Within DFT-r2SCAN, Au3Sb4Tm3 (#220) (at T = 600 K) is found to have a lattice thermal conductivity of 0.63 W/(m K), an isotopically pure lattice thermal conductivity of 0.63 W/(m K), a lattice thermal conductivity in 100 nm grains of 0.50 W/(m K), a lattice thermal diffusivity of 0.36 mm²/s, an isochoric heat capacity of 1.74 MJ/(m³ K) and a heat capacity weighted anharmonic linewidth percent of frequency of 3.9.